Ba2YAlSe5 in P-1, Al on the Y site (Al_Y) by r²SCAN+rVV10 with HSE06 band edges → number of unpaired spins in charge state +1 1, number of unpaired spins in charge state 0 0.00
Ca2AmNbO6 in Pc by r2SCAN → net magnetization 0.52 T
GePb2C2Sn in I-4m2 by PBEsol → E_f 0.99 eV atom⁻¹
Cu2MgGeSe4 in I-4 by HSE06 → volume per atom 22.9 Å³/atom
AgAlTeSe in Cc by r²SCAN+rVV10 → occupied Te 5p band centre relative to the VBM -2.44 eV, selenium 4p occupation number per atom 4.7, occupied Se 4p band centre relative to the VBM -3.18 eV
Sc3Ni2Hg in P4/mmm by HSE06 → lowest zone-center optical phonon frequency (negative if imaginary) 66.54 cm-1
Pd2CuSn in P4/mmm by r2SCAN → Fermi-level DOS projected onto Pd 4d orbitals (per eV per Pd atom) 0.25, Fermi-level DOS projected onto Cu 3d orbitals (per eV per Cu atom) 0.13, Fermi-level DOS projected onto Sn 5s orbitals (per eV per Sn atom) 0.051, Fermi-level DOS projected onto Sn 5p orbitals (per eV per Sn atom) 0.54
bixbyite In2O3, Al-C pair (Al_In–C_O) by HSE06 (remark: Al_In–C_O(+6) may not be converged) → metastable (6+/5+) CTL above the VBM 1.78 eV, metastable (6+/5+) CTL below the CBM 0.82 eV
CsNaPaBr6 in P-31c by r²SCAN+rVV10 → electron DOS effective mass 15 m_0, conduction band effective density of states N_c at 300 K 1.4e+21 per cm³, energy offset of the next same-spin conduction band 0.00 eV, spin splitting between the conduction band edges 0.42 eV, hole density-of-states effective mass 21 m_0, N_v at 300 K 2.5e+21 per cm³
Mn6NiGaN2 in Fm-3m by r2SCAN (remark: metallic, and in good metals electrons carry most of the heat) → B/G 1.57, longitudinal acoustic velocity 6.39 km s⁻¹, shear wave velocity 3.75 km s⁻¹, mean sound speed 4.16 km s⁻¹, T_Debye 539 K, minimum lattice contribution to the thermal conductivity 1.5 W/(m·K)
Fe2TcI8 in C2/m by r²SCAN+U+rVV10 → convex hull distance ΔE_hull 70 meV atom⁻¹, crystal density 4.97 g/cc, energy of formation including the spin-orbit interaction -0.250 eV atom⁻¹
BaY2O4 in Fd-3m by SevenNet-0 (machine-learned potential) → E_f -3.28 eV atom⁻¹
TlSbP2Se6 in P21 by r²SCAN+rVV10 and r²SCAN → maximum TSM electromechanical coupling k² 3.3 %, thin-film piezo coefficient e31f (max.) 0.31 C/m², largest energy harvesting figure of merit e_31,f²/ε 0.49 GPa
V2WMn2 in R-3m by PET-OMat-S (machine-learned potential) → E_f -0.08 eV atom⁻¹
BaCu2Si2 in Cmcm by r2SCAN → width of the photon-energy range with hyperbolic dispersion 0.00 eV, average imaginary part of the interband relative permittivity (800–2500 nm) 16
SrGeVO5 in C2/c by r²SCAN+U → hole effective mass at 4° from the a* axis 3.1 m_0, hole mass along the b-axis 11 m_0, hole eff. mass (4° from c) 13 m_0